DFT results

trigonal InCo3Ti2 [P-3m1, No. 164] by r²SCAN (remark: metallic, and in good metals electrons carry most of the heat) => Pugh's ratio B/G 1.75, longitudinal elastic wave velocity (v_l) 5.98 km/s, shear-wave speed c_s 3.40 km/s, v_m 3.78 km/s, T_D 471 K, minimal lattice thermal conductivity (k_min) 1.2 W/m·K
rhombohedral MnZrB2O6 [R-3, No. 148] by r2SCAN+U => Pugh's ratio B/G 2.19, longitudinal elastic wave velocity (v_l) 7.49 km/s, shear-wave speed c_s 3.99 km/s, v_m 4.46 km/s, T_D 608 K, minimal lattice thermal conductivity (k_min) 1.8 W/m·K
monoclinic Ca2LiIO6 [P2_1/c, No. 14] by r²SCAN => Pugh's ratio B/G 1.80, longitudinal elastic wave velocity (v_l) 6.02 km/s, shear-wave speed c_s 3.40 km/s, v_m 3.78 km/s, T_D 496 K, minimal lattice thermal conductivity (k_min) 1.4 W/m·K
La2Pt4Al3Sn [P-4m2] by r²SCAN (remark: metallic, and in good metals electrons carry most of the heat) => Pugh's ratio B/G 4.41, longitudinal elastic wave velocity (v_l) 3.96 km/s, shear-wave speed c_s 1.65 km/s, v_m 1.87 km/s, T_D 204 K, minimal lattice thermal conductivity (k_min) 0.54 W/m·K
LaMg2Cu [Cmcm] by r²SCAN (remark: metallic, and in good metals electrons carry most of the heat) => Pugh's ratio B/G 1.78, longitudinal elastic wave velocity (v_l) 4.37 km/s, shear-wave speed c_s 2.48 km/s, v_m 2.76 km/s, T_D 287 K, minimal lattice thermal conductivity (k_min) 0.63 W/m·K
AgSnGeS4 [Imma] by r²SCAN (remark: metallic, and in good metals electrons carry most of the heat) => Pugh's ratio B/G 4.66, longitudinal elastic wave velocity (v_l) 4.30 km/s, shear-wave speed c_s 1.76 km/s, v_m 1.99 km/s, T_D 212 K, minimal lattice thermal conductivity (k_min) 0.56 W/m·K
Ti3Ge2 [P4/mbm] by r²SCAN (remark: metallic, and in good metals electrons carry most of the heat) => Pugh's ratio B/G 1.52, longitudinal elastic wave velocity (v_l) 6.59 km/s, shear-wave speed c_s 3.90 km/s, v_m 4.32 km/s, T_D 511 K, minimal lattice thermal conductivity (k_min) 1.3 W/m·K
orthorhombic Zn3PtSr2 [Fmmm, No. 69] by r²SCAN (remark: metallic, and in good metals electrons carry most of the heat) => Pugh's ratio B/G 2.70, longitudinal elastic wave velocity (v_l) 3.33 km/s, shear-wave speed c_s 1.66 km/s, v_m 1.86 km/s, T_D 191 K, minimal lattice thermal conductivity (k_min) 0.44 W/m·K